First-principles data

| crystal | space group | case | theory | result |
|---|---|---|---|---|
| triclinic C₁₀H₁₁N₃O₅ | P1̄ | - | r2SCAN+rVV10 | formation energy -0.34 eV/atom |
| vacancy-ordered double perovskite Rb₂TiCl₆ | - | at 300 K | r2SCAN+rVV10 | cubic forces at classical thermal displacements percent of harmonic 21; four phonon percent of heat carrying phonons scattering 22; tunnelling percent of conductivity 22 |
| La2PtCu4Ga3 | P-4m2 | - | r²SCAN | states at Fermi level with spin-orbit coupling 0.55 per eV per atom |
| Er₃Si₅/In₂AsP (001) metal-semiconductor junction | - | - | r²SCAN | interface energy 0.28 J/m² |
| monoclinic Pb₂Ti₃O₈ | C2/m | holes | HSE06+SOC | Seebeck coefficient at 900 K (doping 1e+18 per cm³) 604 μV/K; Seebeck coefficient at 900 K (doping 1e+19 per cm³) 406 μV/K; Seebeck coefficient at 900 K (doping 1e+20 per cm³) 217 μV/K; Seebeck coefficient at 900 K (doping 1e+21 per cm³) 77 μV/K |
| monoclinic CdSbI | P2₁/m | - | HISS | computed smallest direct gap 0.858 eV |
| monoclinic Zn₂PtBr₈ | C2/m | - | r2SCAN+rVV10 | electrons per atom (filled shells, Zn 3d) 10; band centre from the valence band top (filled shells, Zn 3d) -5.86 eV; electrons per atom (filled shells, Pt 5d) 8.3; band centre from the valence band top (filled shells, Pt 5d) -3.55 eV; electrons per atom (filled shells, Br 4p) 5.4; band centre from the valence band top (filled shells, Br 4p) -1.98 eV |
| monoclinic YMnInSe₃ | P2₁/m | at 300 K | r2SCAN+rVV10 | median speed (heat carriers along the worst direction) 1.0 km/s; median lifetime (heat carriers along the worst direction) 16 ps |
| tetragonal Ti₅GeSb₂ | I4/mcm | - | r²SCAN | energy given off on taking up H2 0.94 eV per molecule; mass that the first step takes up as H2 0.24 % |
| hexagonal Sc₃As₂Te (0001) | P6₃/mmc | half a layer of Te termination above Sc | r²SCAN | tensile surface stress averaged over directions 0.2 N/m |
| La3CoInS7 | P63 | spins ferromagnetic | r²SCAN | largest spin moment on one atom 1.962 μB |
| cubic La₄IrAl | F4̄3m | - | r2SCAN, with independent particles | film's extinction coefficient k at 193 nm 1.99; film's refractive index n at 193 nm 0.81; thickness for an optical density of 3 at 193 nm 58 nm |